Calculated properties

PBE predicts that YbBa2SbO6 in Fm-3m, #225 has a unit cell volume of 602.7 Å³ and a number of formula units Z of 4.
r²SCAN predicts that Y3O2NS in P63mc, #186 has a unit cell volume (Z = 2) of 237.3 Å³.